Q: What does r2SCAN+rVV10 give for triclinic C14H17ClN2O3 in P-1, no. 2?
A: The effective electron mass at 5° to the [10−1] direction is 2.1 m0 and the effective electron mass at 26° to the [101] direction is 5.6 m0.

Task: estimate the r2SCAN+rVV10 result for a substitutional ruthenium impurity at the indium site in tetragonal CdIn2O4 in I41/amd, no. 141 (1/8 substitution) (remark: doubtful: the moment doesn't fit the electron count, so bands are partly filled on this k-mesh).
Answer: net μ_spin per cell 1.111 μB and highest spin magnetic moment among all atomic sites 0.825 μB

Q: What does DFT (r2SCAN) give for Be on Si's site next to Cl on C's site in 4H-SiC in P63mc?
A: The transition level ε(0/+1) measured from the VBM is 2.11 eV and the transition level ε(-1/0) measured from the VBM is 2.43 eV.

Q: What does DFT (r2SCAN) give for tetragonal InAlSb2 in P-4m2, no. 115 (remark: signs depend on the cell's orientation)?
A: The SHG coefficient d31 is -135 pm/V.

Q: What does DFT (PBEsol) give for tetragonal SiGe7 in P-4m2, no. 115 (under uniaxial strain of -1% in the [110] direction)?
A: The lowest zone-center optical phonon frequency (negative if imaginary) is 66.75 cm-1.

Q: What does DFT (r2SCAN) give for hexagonal NbFeGa in P-62m, no. 189?
A: The Curie-Weiss temperature θ_CW is -1090 K.

Q: What does DFT (r2SCAN) give for NaBe2GaCl6 in C2/c?
A: The average Bader charge of Na is 0.89 e, the average Bader charge of Be is 1.73 e, the average Bader charge of Ga is 0.78 e and the average Bader charge of Cl is -0.85 e.

Q: What does DFT (r2SCAN) give for orthorhombic LaPt in Cmcm, no. 63?
A: The middle principal plasma frequency normalised by the highest is 0.86, the solar absorptance of a flat surface is 47 %, the daylight transmittance at a film thickness of 10 nm is 32 %, the LSPR quality factor −ε′/ε″ (λ = 633 nm) is 0.00, the optical reflectivity at a wavelength of 633 nm is 40 % and the reflectance difference between polarizations at 633 nm is 5 points.

Q: What does hybrid DFT (HSE06) give for orthorhombic InLuO3 in Cmcm, no. 63?
A: The atomic volume is 12.1 Å3/atom.

Q: What does r2SCAN with HSE06 band edges give for Ta2C deposited on 6H-SiC(000-1) (remark: this method failed its lab check)?
A: The barrier height Φ_Bn is 0.08 eV and the barrier height Φ_Bp is 2.83 eV.

Task: estimate the DFT (r2SCAN) result for orthorhombic Sc6NiCu5 in Cmmm, no. 65.
Answer: formation energy -0.30 eV per atom

Task: estimate the DFT (r2SCAN) result for β1-K2ThF6 (T = 300 K).
Answer: cubic anharmonicity of the forces at classical thermal amplitudes as a percentage of the harmonic term 20, Γ_4ph as a percentage of Γ_total for heat-carrying phonons 19 and percentage of κ_lat carried by phonon coherences 15